Ga4Ti2Hf (Immm)
functional: DFT-r2SCAN
longest distance from Hf to its first shell of neighbours: 3.179 Å

TiZrHf2O8 (Cmm2), +1.2% isotropic strain within the (001) plane
functional: DFT-r2SCAN
longest distance from Hf to its first shell of neighbours: 2.120 Å
strain normal to the (001) plane: -0.726 %